We ran r2SCAN+D4 on C4H2O2SCl2 (space group C2/c) and found that its unit cell volume is 659.6 Å³ and its number of formula units Z is 4.

When FeCoB (space group Fmmm) is calculated with GGA-PBEsol, the unit cell volume (Z = 8) is 204.4 Å³.

When Pb2SnSe3 (space group Immm) is calculated with PET-MAD-S 1.6 (machine-learned potential), the unit-cell volume is 347.0 Å³, the number of atoms in the cell is 12 and the volume per atom is 28.92 Å³.

We ran r2SCAN+rVV10 on Si(CN2)2 (space group P-4) and found that its cell volume (Z = 1) is 118.9 Å³.

We ran r²SCAN on InZrTaO6 (space group P-31c) and found that its unit cell volume (18 atoms) is 223.6 Å³.

We ran r2SCAN+rVV10 on Ca2PdZn2 (space group Immm) and found that its volume of the conventional unit cell is 214.5 Å³ and its number of atoms in the cell is 10.

We ran HSE06+D3 on In3AsSe3 (space group R3m) and found that its cell volume (hexagonal axes) is 568.1 Å³ and its number of formula units Z is 3.

When CsPbI2Br (space group P4/mmm) is calculated with GGA-PBEsol, the volume of the unit cell is 229.9 Å³, the number of formula units Z is 1 and the volume per atom is 45.98 Å³.

We ran MACE-MPA-0 (machine-learned potential) on La7Ir3 (space group P63mc) and found that its volume of the unit cell is 602.5 Å³ and its number of atoms in the cell is 20.

When LiCaAs (space group Pnma) is calculated with HSE, the cell volume is 246.0 Å³, the number of formula units Z is 4 and the volume per atom is 20.50 Å³.

When ThTiGeO6 (space group Cm) is calculated with HSE, the volume of the conventional unit cell (18 atoms) is 226.1 Å³.

When HfZrN (space group Pmn21) is calculated with r²SCAN, the volume of the unit cell (Z = 2) is 94.32 Å³ and the volume per atom is 15.72 Å³.